Computed values

crystal; space group; functional; result
BrCl5GaGeNa; P1, #1; GGA-PBEsol; "unit cell volume 228.3 Å³; number of formula units Z 1"
beta-V2O5; P21/m; PET-OMAD-S+D3(BJ) (machine-learned potential); "unit cell volume (Z = 2) 153.2 Å³; volume per atom 10.94 Å³"
B1 zinc(II) oxide; -; vdW-DF-C09; "unit cell volume (Z = 4) 78.22 Å³; volume per atom 9.777 Å³"
full-Heusler Ru2SiTi; -; r2SCAN+rVV10; "unit cell volume 210.4 Å³; number of atoms in the cell 16"
PbPdTe; P213, #198; r2SCAN+rVV10; unit cell volume (Z = 4) 295.3 Å³
BaSrCl4; P4/mmm; MS0; unit cell volume (6 atoms) 186.2 Å³
As3In7P2Sb2; R3m, #160; GGA-PBEsol; "unit cell volume (hexagonal axes) 1225 Å³; number of atoms in the cell 42; volume per atom 29.16 Å³"
In5Rh5Zn2; Pmn21, #31; r2SCAN+rVV10; unit cell volume (24 atoms) 387.1 Å³
BaGa2Ge2Sr; P4mm, #99; DFT-LDA; "unit cell volume 154.3 Å³; number of formula units Z 1"
GaAlN2; Cm; HSE; "unit cell volume 173.9 Å³; number of atoms in the cell 16"
GaLaNPd; P4/nmm, #129; r²SCAN; "unit cell volume (Z = 2) 140.6 Å³; volume per atom 17.58 Å³"
O6Pb2SnZr; I4/m, #87; GGA-PBEsol; "unit cell volume 272.3 Å³; number of formula units Z 2; volume per atom 13.62 Å³"
Ca2BiSbO6; C2/m; HSE; "unit cell volume 277.9 Å³; number of formula units Z 2; volume per atom 13.90 Å³"
NaTl-type LiZn; Fd-3m, #227; GGA-PBE; unit cell volume (16 atoms) 226.6 Å³
AgCu2KNa2P2; P-3m1, #164; r²SCAN; "unit cell volume 499.4 Å³; number of atoms in the cell 24"
MnN2Ti2; P4/nmm, #129; r²SCAN; unit cell volume (Z = 2) 103.1 Å³